First-principles data

## ZnCoCr3AlSe8 [R3m, #160]
DFT (PBEsol) results
remark: not the ground state
unit cell volume (hexagonal axes): 836.6 Å³
number of atoms in the cell: 42

## ZrCoGaAl4 [Pmm2, #25]
DFT (r2SCAN) results
unit cell volume: 111.2 Å³
number of formula units Z: 1

## Sc4SnGeN [Cmcm, #63]
PET-MAD-S 1.6 (machine-learned potential) results
unit cell volume: 540.1 Å³
number of formula units Z: 4
volume per atom: 19.29 Å³

## Ta6Nb5 [C2/m]
r²SCAN+rVV10 results
unit cell volume (Z = 2): 393.6 Å³

## rock salt AgCl
DFT (PBEsol) results
unit cell volume (Z = 4): 161.4 Å³

## Ta5NbV2C8 [P2/m, #10]
PET-MAD-S 1.6 (machine-learned potential) results
unit cell volume (16 atoms): 170.2 Å³

## HfTaSi [P4/nmm]
DFT (PBEsol) results
unit cell volume (Z = 2): 104.4 Å³

## AlB3As4 [Pmm2, #25]
rev-vdW-DF2 results
unit cell volume: 316.4 Å³
number of formula units Z: 2

## ScSbO4 [Pmmm, #47]
DFT (r2SCAN) results
unit cell volume (Z = 2): 143.5 Å³

## TiZrSnC [P-6m2]
r²SCAN+SOC results
unit cell volume: 131.8 Å³
number of atoms in the cell: 8

## ScTe [P63/mmc, #194]
HISS results
unit cell volume (Z = 4): 199.6 Å³

## Pb4SBr6 [Cm, #8]
r²SCAN+rVV10 results
unit cell volume: 671.2 Å³
number of formula units Z: 2
volume per atom: 30.51 Å³